With r2SCAN meta-GGA, we obtain for a neutral vacancy on the manganese sublattice in D019 Mn3Ge (Mn-rich conditions) a formation energy before geometry optimization of 0.72 eV and a ΔM_tot of -1.7 Bohr magnetons.

With r2SCAN meta-GGA, we obtain for a neutral Ga vacancy in Ga3AlO6 [R-3] (site 6c at 0 0 0.18, Ga-rich) a formation energy before geometry optimization of 10.92 eV and a ΔM_tot of 3 Bohr magnetons.

With r2SCAN meta-GGA, we obtain for a neutral vacancy on the yttrium sublattice in orthorhombic Y3WB7 [Cmcm] (4c site (0, 0.24, 0.25), under Y-rich conditions) a formation energy before geometry optimization of 5.08 eV.

With r2SCAN meta-GGA, we obtain for a neutral vacancy on the vanadium sublattice in rhombohedral barium orthovanadate [R-3m] (V-rich conditions) a formation energy before geometry optimization of 17.21 eV and a ΔM_tot of 1 Bohr magnetons.